DFT results

## LiFeSi₄O₁₀ (space group P2/c)
r²SCAN+U results
unit cell volume: 445.4 Å³
number of formula units Z: 2
volume per atom: 13.92 Å³

## Co₈Fe₄SiGe₃ (space group Pm3̄m)
DFT-PBEsol results
volume of the unit cell: 177.7 Å³
number of formula units Z: 1
volume per atom: 11.11 Å³